{"compound": "CdGa4As4Se", "space_group": "R3m", "system": "(11-20) facet, terminated by CdGa4As4Se over CdGa4As4Se, from the bulk band edges", "method": "r2SCAN", "E_vac − E_VBM [eV]": 5.19}
{"compound": "4H-SnSe2", "method": "r2SCAN+rVV10 and r2SCAN", "remark": "signs depend on the cell's orientation", "piezoelectric modulus d15 [pC/N]": 9.0, "piezoelectric modulus d31 [pC/N]": -0.2, "piezoelectric modulus d33 [pC/N]": 1.7}
{"compound": "Sr3SnS4", "space_group": "Pmm2", "method": "r2SCAN+rVV10 and r2SCAN", "remark": "signs depend on the cell's orientation", "e15 [C m⁻²]": 0.81, "e24 [C m⁻²]": -0.22, "e31 [C m⁻²]": 0.07, "e32 [C m⁻²]": -0.11, "e33 [C m⁻²]": 0.52}
{"compound": "ordered Ga0.5Al0.5P", "space_group": "P-4m2", "method": "HSE06", "highest zone-centre vibrational wavenumber from HSE06, excluding the LO shift [cm-1]": 442, "HSE06 Raman efficiency of the most intense line between 150 and 450 cm⁻¹ [10⁻⁹ per cm and steradian]": 307.4, "sum of HSE06 scattering efficiencies of all Raman peaks from 150 to 450 cm⁻¹ excluding longitudinal optical phonons [10⁻⁹ per cm and steradian]": 641.8, "Raman area ratio A_peak/A_total (strongest peak within 150–450 cm⁻¹ over full spectrum, HSE06) [%]": 46, "Raman shift of the strongest line from 150 to 450 cm⁻¹ calculated with HSE06 [cm-1]": 353}